Simulation summary

DFT (r2SCAN) predicts that ZrNb<sub>3</sub>C<sub>4</sub> [R-3m, rhombohedral] has a Δ<sub>SC</sub> of 2.2 meV, a spread in the pairing gap Δ of 31 %, a London penetration depth λ<sub>L</sub> of 49 nm, a coherence length ξ of 32 nm, a Sommerfeld constant γ including the electron-phonon factor (1 + λ) of 12 mJ/(K² mol of formula units) and a N(E<sub>F</sub>) for both spins of 0.33 per eV per atom. DFT (r2SCAN) gives Ca3Ni4Si4 [I-43m] a Δ<sub>SC</sub> of 0.030 meV, a London penetration depth λ<sub>L</sub> of 72 nm, a coherence length ξ of 1600 nm, a Sommerfeld constant γ including the electron-phonon factor (1 + λ) of 23 mJ/(K² mol of formula units), a N(E<sub>F</sub>) for both spins of 0.64 per eV per atom and a free-carrier plasma frequency of 3.2 eV. DFT (r2SCAN) predicts that Nb<sub>5</sub>Ge<sub>3</sub>B [P6<sub>3</sub>/mcm, hexagonal] has a Δ<sub>SC</sub> of 0.37 meV, a spread in the pairing gap Δ of 29 %, a London penetration depth λ<sub>L</sub> of 69 nm, a coherence length ξ of 140 nm, a Sommerfeld constant γ including the electron-phonon factor (1 + λ) of 17 mJ/(K² mol of formula units) and a N(E<sub>F</sub>) for both spins of 0.51 per eV per atom. DFT (r2SCAN) gives Ta<sub>4</sub>Nb [I4/m, tetragonal] a Δ<sub>SC</sub> of 1.7 meV, a spread in the pairing gap Δ of 24 %, a London penetration depth λ<sub>L</sub> of 37 nm, a coherence length ξ of 33 nm, a Sommerfeld constant γ including the electron-phonon factor (1 + λ) of 31 mJ/(K² mol of formula units) and a N(E<sub>F</sub>) for both spins of 1.27 per eV per atom. DFT (r2SCAN) predicts that LuB<sub>2</sub>C<sub>2</sub> [P4/mbm, tetragonal] has a Δ<sub>SC</sub> of 0.66 meV, a spread in the pairing gap Δ of 31 %, a London penetration depth λ<sub>L</sub> of 47 nm, a coherence length ξ of 160 nm, a Sommerfeld constant γ including the electron-phonon factor (1 + λ) of 2.9 mJ/(K² mol of formula units) and a N(E<sub>F</sub>) for both spins of 0.16 per eV per atom. PBEsol + spin-orbit coupling gives Ti<sub>7</sub>TaN<sub>8</sub> [Fm-3m, cubic] a Δ<sub>SC</sub> of 2.1 meV, a spread in the pairing gap Δ of 38 %, a London penetration depth λ<sub>L</sub> of 34 nm, a coherence length ξ of 40 nm, a Sommerfeld constant γ including the electron-phonon factor (1 + λ) of 28 mJ/(K² mol of formula units) and a N(E<sub>F</sub>) for both spins of 0.41 per eV per atom. DFT (r2SCAN) gives Mg<sub>2</sub>In [P-62m, hexagonal] a Δ<sub>SC</sub> of 0.032 meV, a London penetration depth λ<sub>L</sub> of 38 nm, a coherence length ξ of 4600 nm, a Sommerfeld constant γ including the electron-phonon factor (1 + λ) of 3.3 mJ/(K² mol of formula units), a N(E<sub>F</sub>) for both spins of 0.33 per eV per atom and a free-carrier plasma frequency of 6.2 eV. DFT (r2SCAN) predicts that Au2HfIn [Fm-3m] has a Δ<sub>SC</sub> of 0.055 meV, a London penetration depth λ<sub>L</sub> of 42 nm, a coherence length ξ of 2400 nm, a Sommerfeld constant γ including the electron-phonon factor (1 + λ) of 3.7 mJ/(K² mol of formula units), a N(E<sub>F</sub>) for both spins of 0.27 per eV per atom and a free-carrier plasma frequency of 5.7 eV.